Within r2SCAN+rVV10, hexagonal BN(0001) on a monolayer ZrS2 substrate (remark: this method missed its lab check) is found to have an electronic contribution to the film's out-of-plane dielectric constant of 2.72.
cubic BaF2(111) on a monolayer GaSe substrate was studied in r2SCAN+rVV10 (remark: this method missed its lab check), where its electronic contribution to the film's out-of-plane dielectric constant equals 2.30.
Within r2SCAN+rVV10, HfO2(100) (Pca21) on a cubic NbN(100) substrate (remark: this method missed its lab check) is found to have an electronic contribution to the film's out-of-plane dielectric constant of 4.63.
I41/amd ZrSiO4(110) on P63mc MoN(11-20) was studied in r2SCAN+rVV10 (remark: this method missed its lab check), where its electronic contribution to the film's out-of-plane dielectric constant equals 3.83.